Cs2HfS3 (Cmcm) was studied in r²SCAN+rVV10, where its total magnetic moment equals 0.00 μB/formula unit.
SrThO3 (Pnma) was studied in DFT-r2SCAN, where its total magnetic moment equals 0.00 μB/formula unit.
Within DFT-r2SCAN, NaAsF6 (Fm-3m) is found to have a total magnetization per formula unit of 0.00 μ_B.
HgSb2 (I4122) was studied in r²SCAN+rVV10, where its total spin moment equals 0.00 μB per formula unit.
Pr3ScO6 (R-3) was studied in DFT-HSE06 (remark: 4f moments left out), where its total magnetic moment per formula unit equals 0.00 μB.
Within r²SCAN+rVV10, LaInSb (P4/nmm) is found to have a net moment of 0.00 μB/formula unit.
PdFe (R-3m) was studied in DFT-PBE (remark: not the ground state), where its total spin moment equals 0.00 μB per formula unit.
Sr2YAlO5 (Pnma) was studied in DFT-r2SCAN, where its magnetic moment equals 0.00 μB/formula unit.
Within DFT-r2SCAN, Hf2MnCo5B2 (P4/mbm) (remark: the magnetic order is undecided) is found to have a magnetic moment of 5.49 μB/formula unit.
Within r²SCAN+U, Li2CoCr2O6 (C2/m) is found to have a total magnetic moment of 5.00 μB/formula unit.
Within DFT-r2SCAN, CaMgGa3 (I-4m2) is found to have a total spin moment per formula unit of 0.00 μB.
ScNbGe (I4/mmm) was studied in DFT-r2SCAN (remark: the magnetic order is undecided), where its net moment per formula unit equals 0.00 μB.